First-principles data

With r2SCAN+rVV10, we obtain for RuSi (100) with a NbAs (001) overlayer a shortest distance across of 2.54 Å.
With r2SCAN+rVV10, we obtain for LiTaO3 (11-20) with a TiSb2 (110) overlayer a shortest distance across of 1.96 Å and an interface dipole of 1.06 eV.
With r2SCAN+rVV10, we obtain for P6/mmm LaGa2(0001) on Cmcm Al2TiO5(011) a shortest distance across of 2.45 Å and an interface dipole of -0.0462 eV.
Calculations on Fd-3m C(100) on I41/a SrWO4(001), fit 3 with r2SCAN+rVV10 yield a shortest distance across of 1.40 Å.
With r2SCAN+rVV10, we obtain for P4/nmm CuMnAs(001) on I-42d CuAlTe2(001) a shortest distance across of 2.41 Å and an interface dipole of -0.95 eV.
With r2SCAN+rVV10, we obtain for R-3m PtCoO2(01-12) on R-3m CuAlO2(01-12) a shortest distance across of 1.88 Å and an interface dipole of 0.705 eV.
With r2SCAN+rVV10, we obtain for I41/amd Sn(110) on I-42d AgInSe2(110) a shortest distance across of 2.66 Å and an interface dipole of -0.34 eV.
Calculations on C2/m Ga4GeO8(001) on Fd-3m C(110) with r2SCAN+rVV10 yield a shortest distance across of 1.38 Å.
With r2SCAN+rVV10, we obtain for ZnAl2S4 (100) with a trigonal SiO2 (01-11) overlayer a shortest distance across of 1.70 Å.
Calculations on I41md NbAs(001) on Pm-3m ZrIr3(100) with r2SCAN+rVV10 yield a shortest distance across of 2.39 Å.
Calculations on SnF4 (001) with a VTc (100) overlayer with r2SCAN+rVV10 yield a shortest distance across of 1.88 Å and an interface dipole of -2.65 eV.
Calculations on Na2Te (111) with a RuO2 (100) overlayer, coincidence cell 2 with r2SCAN+rVV10 yield a shortest distance across of 2.11 Å and an interface dipole of 2.12 eV.